CuFe₄Hf [F4̄3m] was studied in r2SCAN (remark: metallic, and in good metals electrons carry most of the heat), where its Pugh's ductility index (B/G) equals 1.92, its longitudinal wave speed c_L equals 5.19 km s⁻¹, its S-wave velocity V_S equals 2.88 km s⁻¹, its average acoustic velocity equals 3.21 km s⁻¹, its θ_Debye equals 402 K and its κ_min equals 1.1 W/(m·K). Ga₂IrRh [Fm3̄m] was studied in r2SCAN, where its rigidity modulus equals 64.2 GPa, its Young modulus equals 176 GPa, its negative ratio of transverse to axial strain equals 0.37, its ρ equals 13.2 g/cm^3, its modulus of hydrostatic compression equals 228 GPa and its A_U equals 0.32. Within MACE-MPA-0 (machine-learned potential), Sn₈AgNi [C222] is found to have a lowest zone-center optical phonon frequency (negative if imaginary) of 30.29 1/cm. Within r2SCAN, Ga₆AuY [P4/mmm] is found to have a ΔE_f of -0.34 eV atom⁻¹. Ga₅Pd₂Mg₅ [C2/m] was studied in r2SCAN (remark: metallic, and in good metals electrons carry most of the heat), where its Pugh's ductility index (B/G) equals 2.03, its longitudinal wave speed c_L equals 4.74 km s⁻¹, its S-wave velocity V_S equals 2.59 km s⁻¹, its average acoustic velocity equals 2.89 km s⁻¹, its θ_Debye equals 328 K and its κ_min equals 0.80 W/(m·K). BaSn2O3 [Pca21] was studied in r2SCAN+rVV10, where its occupation n_2p per O atom equals 5.1 and its centroid of the occupied O 2p PDOS (E_VBM = 0) equals -3.55 eV. Within r2SCAN+rVV10, C6H16Cl2N2 [P21/c] is found to have a Cl quadrupolar coupling constant C_Q (absolute value) of 3.67 MHz and a highest nuclear quadrupole resonance frequency of chlorine of 2.01 MHz. CaNbF6 [R-3m] was studied in r2SCAN (remark: the magnetic order is undecided), where its maximum atomic magnetic moment μ_max equals 0.49 μB, its magnetic polarization J equals 0.08 T and its energy advantage of parallel spin alignment over the best alternative arrangement equals -1 meV per magnetic atom. Sn₄Rh (101) [P4/nbm] (8.5 Å film) was studied in HSE12, where its vacuum work function equals 4.50 eV. Within r2SCAN, the (001) surface of VCr2AlB4 [Pmmm] (ending in half a plane of Al over Cr) is found to have an isotropic part of the surface stress tensor (positive for tension) of 0.8 N/m. Ni2Pt2SnSi [P4mm] was studied in r2SCAN, where its atomic volume equals 14.3 Å³/atom. Within r2SCAN, GaAl2P3 [I-4m2] (-2% biaxial strain in the (001) plane) is found to have a cell parameter a of 3.789 Å, a lattice constant c of 16.69 Å, a ρ of 3.003 g/cm^3, an average nearest-neighbour interatomic distance of 2.349 Å, a distance from gallium to the closest atom in its first coordination shell of 2.348 Å and a maximum distance from Ga to its first-shell neighbors of 2.348 Å. Within r2SCANh, V₂In₂O₇ [C2/m] is found to have a ΔE_f of -2.29 eV atom⁻¹. Within r2SCAN, crystalline TaZr on HfO₂, with 7 interfacial O atoms per nm² (remark: a learned potential made the glass) is found to have a separated-electrode WF of 3.607 eV and an unrelaxed work of separation of 2.886 J m-2. Within r2SCAN with spin–orbit coupling, hole transport in PdPrP [P6₃/mmc] (remark: The undoped crystal's own electrons and holes change the coefficient by 10 μV/K or more up to 10²¹ per cm³ at 300 K, up to 10²¹ at 600 K and up to 10²¹ at 900 K, and the second set's often at heavier doping and lower temperature too. Those values, of which some even have their sign reversed, hang on the overlap, and on giving electrons and holes the same relaxation time. r2SCAN can close a real gap. In the DFT code and without spin-orbit coupling, HSE06 gives these bands no gap) is found to have a S at carrier concentration 1e+18 cm⁻³ and T = 300 K of -4 uV/K, a S at carrier concentration 1e+19 cm⁻³ and T = 300 K of -4 uV/K, a S at carrier concentration 1e+20 cm⁻³ and T = 300 K of -4 uV/K and a S at carrier concentration 1e+21 cm⁻³ and T = 300 K of -4 uV/K. Within r2SCAN, MnCrYbP₂ [I4̄m2] is found to have a R at λ = 450 nm of 40 %, a R at λ = 550 nm of 43 %, a R at λ = 633 nm of 42 % and a R at λ = 650 nm of 43 %. Within HSE06 with spin–orbit coupling, n-type carriers in As₂TeSe₂ [R3m] is found to have a peak τ-scaled power factor σS²/τ at room temperature under the constraint abs(S) ≥ 100 μV K⁻¹ of 9.4 ×10¹⁰ W/(m K² s). The Ca–Ba complex (Ca(Hf)–Ba(Hf)) in monoclinic HfO₂ was studied in HSE06 (remark: the host may rearrange around Ba_Hf–Ca_Hf(0); the host may rearrange around Ba_Hf–Ca_Hf(-2)), where its (0/2-) transition level above the valence band equals 1.56 eV and its (0/2-) transition level below the conduction band equals 4.13 eV. Within r2SCAN, Mn₂BaAsP [I4mm] (at 300 K) is found to have a frequency at which the normalised accumulated lattice thermal conductivity for 100 nm crystallites reaches 50% of 70 1/cm and a frequency at which the normalised accumulated lattice thermal conductivity for 100 nm crystallites reaches 90% of 166 1/cm. Within r2SCAN, IrSr₂NaO₆ [P2₁/c] is found to have an electron mass parallel to the b-axis of 6.3 m_e, a m_e* (12° from c*) of 7.3 m_e and a m_e* (12° from [100]) of 16 m_e. Within r2SCAN+rVV10, bcc Cr (111) deposited on rhombohedral Bi₂Te₂S (0001) (remark: this method failed a lab check: work of separation) is found to have a work of separation W_sep of 1.77 J m-2. NaMnInCl4 [P21/m] was studied in r2SCAN+U+rVV10, where its centroid of the occupied Cl 3p PDOS (E_VBM = 0) equals -2.54 eV. A neutral Pt vacancy in L10 CoPt [P4/mmm] (Pt-rich) was studied in r2SCAN, where its unrelaxed E_form equals 2.25 eV. Pd5AuP [P4/mmm] was studied in r2SCAN, where its absorption cross section per particle volume (C_abs/V) for a small sphere immersed in water, 400 to 700 nm equals 17 μm²/μm³ and its absorption cross section per particle volume (C_abs/V) for a small sphere immersed in water, 700 to 1350 nm equals 5.3 μm²/μm³.